{"compound": "orthorhombic Zr₃TiIn₄Si₆Te₂", "space_group": "Amm2", "method": "r2SCAN+rVV10", "cell volume V [Å³]": 650.9, "number of formula units Z": 2, "volume per atom [Å³]": 20.34}
{"compound": "SiO2", "space_group": "Ia-3d", "method": "non-SCC DFTB (tight binding)", "unit cell volume [Å³]": 2362, "number of formula units Z": 48}
{"compound": "NaSnSi2As3", "space_group": "P63", "method": "DFT (r2SCAN)", "cell volume (14 atoms) [Å³]": 322.7, "volume per atom [Å³]": 23.05}
{"compound": "rhombohedral Au₂PCl", "space_group": "R3m", "method": "DFT (PBEsol)", "cell volume V (hexagonal axes, 12 atoms) [Å³]": 261.9}
{"compound": "alpha-magnesium sesquicarbide", "method": "hybrid DFT (HSE06)", "unit-cell volume (10 atoms) [Å³]": 125.3}
{"compound": "orthorhombic HgTe₂I", "space_group": "Pmma", "method": "WC", "volume of the unit cell [Å³]": 257.5, "number of formula units Z": 2}
{"compound": "hexagonal La₂Si₃O₉", "space_group": "P6₃/m", "method": "DFT (r2SCAN)", "volume of the conventional unit cell [Å³]": 404.6, "number of formula units Z": 2, "volume per atom [Å³]": 14.45}
{"compound": "monoclinic Ag₂P₂S₇", "space_group": "C2/m", "method": "DFT (r2SCAN)", "volume of the conventional unit cell [Å³]": 499.7, "number of formula units Z": 2, "volume per atom [Å³]": 22.71}
{"compound": "orthorhombic Ba₂ZnP₂", "space_group": "Ibam", "method": "r2SCAN+rVV10", "volume of the unit cell (20 atoms) [Å³]": 564.4}
{"compound": "CoPdNi6", "space_group": "P4/mmm", "method": "DFT (PBEsol)", "unit cell volume [Å³]": 87.69, "number of formula units Z": 1}
{"compound": "tetragonal Mg₄CuZn", "space_group": "I422", "method": "HISS", "cell volume [Å³]": 229.0, "number of atoms in the cell": 12}
{"compound": "cubic AlN (aluminum nitride)", "space_group": "F-43m", "method": "DFT (r2SCAN)", "cell volume [Å³]": 83.44, "number of formula units Z": 4}